When Sr₂Ge₂Si (P2₁/m) is calculated with r2SCAN meta-GGA, the formation energy is -0.56 eV/atom.
When ordered Si₀.₅Ge₂.₅P₄ (Cc) is calculated with r2SCAN meta-GGA, the formation energy is 0.12 eV/atom.
When Pu₂O₂(CN₂) (P-3m1) is calculated with r2SCAN meta-GGA, the formation energy is -2.08 eV/atom.
We ran SevenNet-l3i5 (machine-learned potential) on LaYCu₂O₄ (P-6m2) (2:2 superlattice) and found that its formation energy is -2.34 eV/atom.
We ran HSE06 hybrid DFT on ordered MgHf₀.₅Ti₀.₅O₃ (R3) and found that its formation energy is -3.16 eV/atom.
When BeMgGe2As4 (I-42m) is calculated with DFT (PBEsol), the formation energy is -0.15 eV/atom.
We ran r2SCAN+rVV10 on PuO2(O2)·4H2O (C2/c) and found that its formation energy is -1.39 eV/atom.
When BaSr4La (Amm2) is calculated with r2SCAN+SOC (remark: doubtful: it includes the strain energy of another functional's geometry), the formation energy is 0.11 eV/atom.
In experiments on Cu3Sn (phase not stated), the formation enthalpy is -30.1 kJ/mol. When Cu₃Sn (Pm-3m) is calculated with r2SCAN meta-GGA, the formation energy is 0.07 eV/atom.
We ran HSE06 hybrid DFT on 2H-LiTaSe₂ (P6₃/mmc) and found that its formation energy is -1.17 eV/atom.
We ran DFT-LDA on CoNiGe₂ (P2₁/m) (remark: doubtful: it includes the strain energy of another functional's geometry) and found that its formation energy is -0.25 eV/atom.
When thortveitite-type Ca2As2O7 (C2/m) is calculated with r2SCAN+rVV10, the formation energy is -2.31 eV/atom.
We ran r2SCAN+D3(BJ) on ZrSnSe₄ (P2/m) and found that its formation energy is -0.95 eV/atom.
We ran r2SCAN+rVV10 on LiBBr₄ (P-42c) and found that its formation energy is -0.92 eV/atom.
When CoNi₂Rh (I4/mmm) is calculated with r2SCAN meta-GGA, the formation energy is 0.00 eV/atom.
When RbK2PbCl5 (Immm) is calculated with r2SCAN+rVV10, the formation energy is -1.93 eV/atom.